Compound & Symmetry & Method & Fraction of hole scattering due to polar phonons in the pure crystal at 600 K [%] & Thermoelectric power factor (PF) anisotropy ratio, best/worst axis, with hole doping optimized for the best axis (AMSET, T = 600 K) & Peak thermoelectric power factor (PF) for holes along the most favorable axis calculated with AMSET at 600 K [μW/(cm K²)] & Hole conductivity σp from AMSET (10¹⁹ holes/cm³, 600 K) [S/cm] & Hole drift mobility μ computed using AMSET at a carrier density of 10¹⁹ cm⁻³ and 600 K [cm2/V·s] \\
\hline
Ca4Bi2O & #139 & AMSET without the carriers' screening of phonons (r2SCAN's bands fitted to HSE06's, with spin-orbit coupling) & 99 & 1.4 & 6.7 & 47 & 29 \\
Cu2ZnSiTe2S2 & #5 & AMSET without the carriers' screening of phonons (r2SCAN's bands fitted to HSE06's, with spin-orbit coupling) & 95 & 1.4 & 30.2 & 32 & 20 \\
Na2MgSi & #216 & AMSET without the carriers' screening of phonons (r2SCAN's bands fitted to HSE06's, with spin-orbit coupling) & 83 & 1.0 & 53.6 & 55 & 34 \\